Calculated properties

We ran PBEsol on Si₃GeN₄O₂ (space group P1, triclinic) and found that its cell volume (10 atoms) is 117.7 Å³.

When Mg₃Y₃Cu₂Ga (space group P6̄2m, hexagonal) is calculated with PET-OMat-S (machine-learned potential), the unit cell volume is 198.4 Å³, the number of atoms in the cell is 9 and the volume per atom is 22.04 Å³.

We ran r2SCAN-L on RbBeBr₃ (space group Cmc2₁, orthorhombic) and found that its unit cell volume (20 atoms) is 610.4 Å³ and its volume per atom is 30.52 Å³.

We ran HSE06 on CdI2-type CoI₂ and found that its unit cell volume (Z = 1) is 106.0 Å³ and its volume per atom is 35.32 Å³.

We ran PBEsol on BaLaTi₂O₅ (space group P4/mmm, tetragonal) and found that its unit cell volume is 118.6 Å³ and its number of formula units Z is 1.

When BaCoIrAs2 (space group P4/nmm) is calculated with r2SCAN, the unit cell volume is 206.4 Å³, the number of atoms in the cell is 10 and the volume per atom is 20.64 Å³.

When Mg2AgAl (space group Amm2) is calculated with r2SCAN, the cell volume V (8 atoms) is 151.5 Å³.

When NaCuAlS3 (space group Imm2) is calculated with PBE+D4, the unit cell volume (12 atoms) is 212.1 Å³.

We ran MACE-MPA-0+D3(BJ) (machine-learned potential) on HfSnGe₂O₈ (space group I4̄, tetragonal) and found that its unit cell volume is 251.0 Å³ and its number of formula units Z is 2.

We ran r2SCAN on MnCu₁₄Sn (space group P4/mmm, tetragonal) and found that its unit cell volume is 197.1 Å³ and its number of formula units Z is 1.

When orthorhombic Cd₂SnO₄ is calculated with r2SCAN, the cell volume (Z = 2) is 177.6 Å³.

When B₆O (space group R3̄m, rhombohedral) is calculated with LAK, the unit cell volume (hexagonal axes) is 310.5 Å³ and the number of atoms in the cell is 42.

We ran PBEsol on AuIn₃As₂Te₂ (space group P4̄m2, tetragonal) and found that its cell volume V is 243.2 Å³ and its number of atoms in the cell is 8.

When SrLaPSe (space group R3m, rhombohedral) is calculated with PBEsol, the volume of the unit cell (hexagonal axes, 12 atoms) is 340.8 Å³.

When Li4Ge4As3P (space group R3m) is calculated with PET-OMat-S (machine-learned potential), the unit-cell volume (hexagonal axes) is 719.3 Å³, the number of atoms in the cell is 36 and the volume per atom is 19.98 Å³.

We ran r2SCAN on NaLiSeO₄ (space group I4̄, tetragonal) and found that its unit cell volume (Z = 2) is 205.7 Å³ and its volume per atom is 14.69 Å³.

We ran r2SCAN on MgHgS₂ (space group I4̄2d, tetragonal) and found that its unit cell volume (16 atoms) is 387.7 Å³.

When Al₄PAsSb₂ (space group P4̄m2, tetragonal) is calculated with SevenNet-l3i5 (machine-learned potential), the cell volume is 210.1 Å³ and the number of formula units Z is 1.

When Ta₆TeSe₂ (space group C2/m, monoclinic) is calculated with r2SCAN+D4, the unit-cell volume is 732.2 Å³, the number of atoms in the cell is 36 and the volume per atom is 20.34 Å³.

When Al₇TiV₇BO₂₈ (space group P1, triclinic) is calculated with HSE06, the volume of the conventional unit cell (44 atoms) is 478.7 Å³.

We ran PBEsol on Ti₂CrIr₂CuGa₂ (space group P4̄m2, tetragonal) and found that its conventional cell volume (8 atoms) is 109.0 Å³ and its volume per atom is 13.63 Å³.

When Pb₂PtI₆ (space group P1̄, triclinic) is calculated with r2SCAN+rVV10, the conventional cell volume (Z = 2) is 725.4 Å³.

When elpasolite Cs2LiYCl6 (space group Fm-3m) is calculated with PBEsol, the unit cell volume is 1109 Å³ and the number of atoms in the cell is 40.

When Cs3KS2 (space group P-4m2) is calculated with HSE06, the unit cell volume is 257.6 Å³ and the number of formula units Z is 1.

When LaScO₃ (space group P6̄m2, hexagonal) is calculated with r2SCAN, the cell volume V is 93.39 Å³, the number of formula units Z is 1 and the volume per atom is 18.68 Å³.

We ran PBEsol on RaNiBr6 (space group R-3m) and found that its unit-cell volume (hexagonal axes) is 671.6 Å³ and its number of atoms in the cell is 24.

We ran B3LYP on Ni2TiAl (space group Fm-3m) and found that its cell volume V (16 atoms) is 205.0 Å³.

We ran HSEsol on O'3-NaNiO₂ (space group C2/m, monoclinic) and found that its cell volume (8 atoms) is 75.84 Å³.

We ran r2SCAN+rVV10 on huanghoite-(Ce) (BaCe(CO₃)₂F) and found that its unit cell volume (hexagonal axes, Z = 6) is 835.6 Å³.

We ran PET-MAD-S 1.6 (machine-learned potential) on Pt₄GePb (space group P6̄m2, hexagonal) and found that its unit-cell volume (Z = 1) is 101.5 Å³.

When Heusler Rh₂MnGe is calculated with r2SCAN, the unit cell volume (Z = 4) is 220.0 Å³.

We ran PBEsol on Ta₂Nb₉ (space group C2/m, monoclinic) and found that its unit cell volume is 386.0 Å³ and its number of atoms in the cell is 22.